compound, space group, system, theory, result
Mg5AgAu3, P6_3/mcm, -, r2SCAN, energy above hull 18 meV/atom; cohesive energy 2.89 eV/atom; states at Fermi level 0.26 per eV per atom; unenhanced Sommerfeld coefficient 5.49 mJ/(mol K²); density 8.32 g/cm³; formation energy with spin-orbit coupling -0.493 eV/atom
CuTaVS4, Imma, -, r2SCAN, energy above hull 24 meV/atom; cohesive energy 5.10 eV/atom; states at Fermi level 0.33 per eV per atom; unenhanced Sommerfeld coefficient 5.46 mJ/(mol K²); density 5.62 g/cm³; formation energy with spin-orbit coupling -1.051 eV/atom
BaZr2F10, C2/c, -, r2SCAN, vibrational entropy (50 K) 43 J/(mol K); vibrational entropy (100 K) 117 J/(mol K); vibrational entropy (200 K) 250 J/(mol K); vibrational entropy (298 K) 351 J/(mol K); vibrational entropy (600 K) 558 J/(mol K); vibrational entropy (1000 K) 719 J/(mol K)
Sc2TiIn, P4/mmm, -, PBEsol+DMFT, electronic heat capacity coefficient γ 13.888 mJ/(mol K²)
Zr2Ge, I4/mmm, -, r2SCAN, energy above hull 57 meV/atom; cohesive energy 5.84 eV/atom; states at Fermi level 0.52 per eV per atom; unenhanced Sommerfeld coefficient 3.66 mJ/(mol K²); density 7.06 g/cm³
ZnInGeAs3, Cm, -, r²SCAN+rVV10, vibrational entropy (50 K) 29.4 J/(mol K); vibrational entropy (100 K) 77.4 J/(mol K); vibrational entropy (200 K) 157.2 J/(mol K); vibrational entropy (298 K) 211.2 J/(mol K); vibrational entropy (600 K) 312.6 J/(mol K); vibrational entropy (1000 K) 388.2 J/(mol K)
Pb3AlF9·H2O, P-1, -, r2SCAN, isochoric heat capacity (50 K) 94 J/(mol K); isochoric heat capacity (100 K) 181 J/(mol K); isochoric heat capacity (200 K) 275 J/(mol K); isochoric heat capacity (298 K) 317 J/(mol K); isochoric heat capacity (600 K) 360 J/(mol K); isochoric heat capacity (1000 K) 376 J/(mol K)
Ba6Sr8Ni, R-3, -, r2SCAN, energy above hull 17 meV/atom; cohesive energy 2.08 eV/atom; states at Fermi level 0.94 per eV per atom; unenhanced Sommerfeld coefficient 33.1 mJ/(mol K²); density 3.07 g/cm³
Ra2SrMoO6, C2/m, element: Sr, "r²SCAN+U, harmonic", ratio of the lowest phonon gap's upper edge to its lower (1 if there is no gap) by r2SCAN+U 1.31; zero-point energy by r2SCAN+U 49.9 meV per atom; vibrational entropy at 298 K by r2SCAN+U 290 J/(mol K); mean frequency of Sr's vibrations by r2SCAN+U 168 cm⁻¹; mean force constant of Sr by r2SCAN+U 163 N/m
Y3MgAu3In2, Amm2, -, r2SCAN, energy above hull 0.0 meV/atom; cohesive energy 4.08 eV/atom; states at Fermi level 0.50 per eV per atom; unenhanced Sommerfeld coefficient 10.62 mJ/(mol K²); density 9.03 g/cm³; formation energy with spin-orbit coupling -0.867 eV/atom
Co2InGe2, C2/m, -, PBEsol+DMFT, electronic heat capacity coefficient γ 5.555 mJ/(mol K²)
Sr3CuAu, C2/m, -, r2SCAN, energy above hull 64 meV/atom; cohesive energy 2.86 eV/atom; states at Fermi level 0.69 per eV per atom; unenhanced Sommerfeld coefficient 8.15 mJ/(mol K²); density 5.15 g/cm³; formation energy with spin-orbit coupling -0.322 eV/atom